formula	space group	method	result
Rb2CaThO4	P2/m, monoclinic	r2SCAN	unit-cell volume (Z = 1) 147.5 Å³
ordered Mg0.5Zn0.5O	Cm, monoclinic	SevenNet-0 (machine-learned potential)	unit-cell volume (16 atoms) 197.2 Å³